At the HSE06 + SOC level, conduction-band electrons in ZnAl2Se2S2 (C2) shows a maximum PF/τ at 300 K with a Seebeck coefficient of at least 100 μV/K in magnitude of 2.3 ×10¹⁰ W/(m K² s) and a maximum PF/τ at 600 K with a Seebeck coefficient of at least 100 μV/K in magnitude of 19 ×10¹⁰ W/(m K² s). At the r2SCAN + SOC level, conduction-band electrons in Sr3BiN (Pm-3m) (remark: The undoped crystal's own electrons and holes change the coefficient by 10 μV/K or more up to 10¹⁸ per cm³ at 600 K and up to 10¹⁹ at 900 K, and the second set's often at heavier doping and lower temperature too. Those values hang on the gap, and on giving electrons and holes the same relaxation time. r2SCAN usually makes a gap too narrow. HSE06 gives these bands a gap of 0.58 eV) shows a maximum PF/τ at 300 K of 4.4 ×10¹⁰ W/(m K² s), a maximum PF/τ at 600 K of 13 ×10¹⁰ W/(m K² s) and a maximum PF/τ at 900 K of 26 ×10¹⁰ W/(m K² s). According to r2SCAN + SOC, hole-type charge carriers in HgCd4S5 (R3m) (remark: The undoped crystal's own electrons and holes change the coefficient by 10 μV/K or more up to 10¹⁸ per cm³ at 900 K, and the second set's often at heavier doping and lower temperature too. Those values hang on the gap, and on giving electrons and holes the same relaxation time. r2SCAN usually makes a gap too narrow. HSE06 gives these bands a gap of 1.54 eV) has a maximum PF/τ at 300 K of 6.0 ×10¹⁰ W/(m K² s) and a maximum PF/τ at 600 K of 13 ×10¹⁰ W/(m K² s). According to HSE06 + SOC, electrons in CsAlMo2O8 (P-3m1) has a maximum PF/τ at 300 K of 15 ×10¹⁰ W/(m K² s), a maximum PF/τ at 600 K of 19 ×10¹⁰ W/(m K² s) and a maximum PF/τ at 900 K of 18 ×10¹⁰ W/(m K² s). According to r2SCAN + SOC, hole-type charge carriers in MgSb2Te4 (R-3m) (remark: The undoped crystal's own electrons and holes change the coefficient by 10 μV/K or more up to 10¹⁸ per cm³ at 600 K and up to 10¹⁹ at 900 K, and the second set's often at heavier doping and lower temperature too. Those values, of which some even have their sign reversed, hang on the gap, and on giving electrons and holes the same relaxation time. r2SCAN usually makes a gap too narrow. HSE06 gives these bands a gap of 0.48 eV) has a maximum PF/τ at 300 K of 8.5 ×10¹⁰ W/(m K² s), a maximum PF/τ at 600 K of 32 ×10¹⁰ W/(m K² s) and a maximum PF/τ at 900 K of 57 ×10¹⁰ W/(m K² s). At the r2SCAN + SOC level, conduction-band electrons in Bi2Te3 (P-3m1) (remark: The undoped crystal's own electrons and holes change the coefficient by 10 μV/K or more up to 10¹⁸ per cm³ at 300 K, up to 10¹⁹ at 600 K and up to 10²⁰ at 900 K, and the second set's often at heavier doping and lower temperature too. Those values hang on the gap, and on giving electrons and holes the same relaxation time. r2SCAN usually makes a gap too narrow. HSE06 gives these bands a gap of 0.11 eV) shows a maximum PF/τ at 300 K of 4.2 ×10¹⁰ W/(m K² s), a maximum PF/τ at 600 K of 6.6 ×10¹⁰ W/(m K² s) and a maximum PF/τ at 900 K of 10 ×10¹⁰ W/(m K² s). According to r2SCAN + SOC, holes in AgInTeSe (Cc) (remark: The undoped crystal's own electrons and holes change the coefficient by 10 μV/K or more up to 10¹⁸ per cm³ at 600 K and up to 10¹⁹ at 900 K, and the second set's often at heavier doping and lower temperature too. Those values, of which some even have their sign reversed, hang on the gap, and on giving electrons and holes the same relaxation time. r2SCAN usually makes a gap too narrow. HSE06 gives these bands a gap of 0.81 eV) has a maximum PF/τ at 300 K with a Seebeck coefficient of at least 100 μV/K in magnitude of 5.6 ×10¹⁰ W/(m K² s). At the r2SCAN + SOC level, conduction-band electrons in Ca2WO5 (P21/c) shows a maximum PF/τ at 300 K of 15 ×10¹⁰ W/(m K² s), a maximum PF/τ at 600 K of 25 ×10¹⁰ W/(m K² s) and a maximum PF/τ at 900 K of 27 ×10¹⁰ W/(m K² s). According to HSE06 + SOC, conduction-band electrons in Sr2YTaO6 (I4/m) has a maximum PF/τ at 300 K of 19 ×10¹⁰ W/(m K² s), a maximum PF/τ at 600 K of 46 ×10¹⁰ W/(m K² s) and a maximum PF/τ at 900 K of 71 ×10¹⁰ W/(m K² s). According to HSE06 + SOC, conduction-band electrons in rucklidgeite (PbBi2Te4) has a maximum PF/τ at 300 K with a Seebeck coefficient of at least 100 μV/K in magnitude of 2.5 ×10¹⁰ W/(m K² s) and a maximum PF/τ at 600 K with a Seebeck coefficient of at least 100 μV/K in magnitude of 4.8 ×10¹⁰ W/(m K² s). According to r2SCAN + SOC, hole-type charge carriers in CaAl2Te4 (P4/nbm) has a maximum PF/τ at 300 K of 11 ×10¹⁰ W/(m K² s), a maximum PF/τ at 600 K of 22 ×10¹⁰ W/(m K² s) and a maximum PF/τ at 900 K of 34 ×10¹⁰ W/(m K² s). According to HSE06 + SOC, conduction-band electrons in CaMg2SbAs (P3m1) has a maximum PF/τ at 300 K of 20 ×10¹⁰ W/(m K² s), a maximum PF/τ at 600 K of 51 ×10¹⁰ W/(m K² s) and a maximum PF/τ at 900 K of 84 ×10¹⁰ W/(m K² s). At the HSE06 + SOC level, electrons in RbYS2 (R-3m) shows a maximum PF/τ at 300 K of 12 ×10¹⁰ W/(m K² s), a maximum PF/τ at 600 K of 33 ×10¹⁰ W/(m K² s) and a maximum PF/τ at 900 K of 59 ×10¹⁰ W/(m K² s). At the HSE06 + SOC level, conduction-band electrons in BeZnGe2As4 (I-4) shows a maximum PF/τ at 300 K of 16 ×10¹⁰ W/(m K² s), a maximum PF/τ at 600 K of 55 ×10¹⁰ W/(m K² s) and a maximum PF/τ at 900 K of 100 ×10¹⁰ W/(m K² s). At the HSE06 + SOC level, electrons in C5H8LiNO4 (P1) (remark: The electrons are so heavy that they may hop rather than move in bands, which the calculation assumes) shows a maximum PF/τ at 300 K of 5.7 ×10¹⁰ W/(m K² s), a maximum PF/τ at 600 K of 6.8 ×10¹⁰ W/(m K² s) and a maximum PF/τ at 900 K of 6.8 ×10¹⁰ W/(m K² s). According to HSE06 + SOC, hole-type charge carriers in LiAuF4 (C2/c) (remark: The holes are so heavy that they may hop rather than move in bands, which the calculation assumes) has a maximum PF/τ at 300 K of 15 ×10¹⁰ W/(m K² s), a maximum PF/τ at 600 K of 16 ×10¹⁰ W/(m K² s) and a maximum PF/τ at 900 K of 15 ×10¹⁰ W/(m K² s).